DFT results

Crystal	Space group	experiment	Functional	DMC cohesive energy [eV atom⁻¹]
SiSe2	Ibam, orthorhombic	SiSe2 (phase not stated): cohesive energy 3.61 eV per atom (heats of formation)	diffusion Monte Carlo on cohesion (with LDA's fixed nodes)	3.78
rock-salt AgBr	Fm-3m	cohesive energy 119 kcal/mol (six-coordinate structure)	diffusion Monte Carlo on cohesion (with LDA's fixed nodes)	2.47